DFT results

formula & functional & remark & result \\
\hline
P21/c Co2Al9(001) on P63cm YInO3(10-10) & r2SCAN+rVV10 with HSE06 band edges & this method failed a lab check: a barrier's change between two metals on one substrate & barrier height ΦBn -0.08 eV; barrier height ΦBp 3.65 eV \\
F-terminated diamond(111)–CuTe interface & r2SCAN with HSE06 band edges & this method failed its lab check & barrier height ΦBn 1.75 eV; barrier height ΦBp 3.55 eV \\
O-terminated diamond(100)–α-FeSi2 interface & r2SCAN with HSE06 band edges & this method failed its lab check & barrier height ΦBn 3.58 eV; barrier height ΦBp 1.72 eV \\
GaP(100)–Ti3Ir interface & r2SCAN with HSE06 band edges & this method failed its lab check & barrier height ΦBn 1.08 eV; barrier height ΦBp 1.15 eV \\
Au(001) deposited on AlF3(01−12) (rhombohedral trifluoride structure) & r2SCAN+rVV10 with HSE06 band edges & - & barrier height ΦBn 2.26 eV \\
Pm-3m YZn(111) on Fm-3m SrS(100) & r2SCAN+rVV10 with HSE06 band edges & this method failed a lab check: a barrier's change between two metals on one substrate & barrier height ΦBn 0.267 eV; barrier height ΦBp 3.15 eV \\
cubic HfRu(110) deposited on cubic La2Hf2O7(110) & r2SCAN+rVV10 with HSE06 band edges & this method failed a lab check: a barrier's change between two metals on one substrate & barrier height ΦBn 1.94 eV; barrier height ΦBp 3.97 eV \\
CsCl-type PrCd(100) deposited on tetragonal AlInAs2(001) [zincblende (100)] & r2SCAN+rVV10 with HSE06 band edges & this method failed a lab check: a barrier's change between two metals on one substrate; 4f levels left out & barrier height ΦBn 0.31 eV; barrier height ΦBp 1.08 eV \\
PdIn on ZnS(001) & r2SCAN with HSE06 band edges & this method failed a lab check: a barrier's change between two contacts on one III–V crystal; this method failed a lab check: a barrier's change between two nitrides or other such compounds on Si or Ge & barrier height ΦBn 1.48 eV; barrier height ΦBp 1.88 eV \\
hexagonal LiPd(0001) deposited on orthorhombic GeAsSe(001) & r2SCAN+rVV10 with HSE06 band edges & this method failed a lab check: a barrier's change between two metals on one substrate & barrier height ΦBn 0.95 eV; barrier height ΦBp 1.33 eV \\
tetragonal Sn(110) deposited on orthorhombic LaYO3(001) & r2SCAN+rVV10 with HSE06 band edges & this method failed a lab check: a barrier's change between two metals on one substrate & barrier height ΦBn 3.45 eV; barrier height ΦBp 2.91 eV \\
Ir(111) deposited on ZrO2(210) (polar orthorhombic hafnia structure) & r2SCAN+rVV10 with HSE06 band edges & - & barrier height ΦBn 2.85 eV \\
hexagonal Nb4AlC3(0001) deposited on hexagonal Ba4Ta2O9(0001) & r2SCAN+rVV10 with HSE06 band edges & this method failed a lab check: a barrier's change between two metals on one substrate & barrier height ΦBn 4.65 eV; barrier height ΦBp 0.95 eV \\
Si(100)–Rh2Si interface, with Te segregation & r2SCAN with HSE06 band edges & this method failed its lab check & barrier height ΦBn 0.49 eV; barrier height ΦBp 0.63 eV \\
InGaAs2(110)–Tl interface & r2SCAN with HSE06 band edges & this method failed a lab check: a barrier's change between two contacts on one III–V crystal; this method failed a lab check: a barrier's change between two nitrides or other such compounds on Si or Ge & barrier height ΦBn 0.12 eV; barrier height ΦBp 0.40 eV \\
CoGa on AlN(000-1) & r2SCAN with HSE06 band edges & this method failed its lab check & barrier height ΦBn 2.23 eV; barrier height ΦBp 3.38 eV \\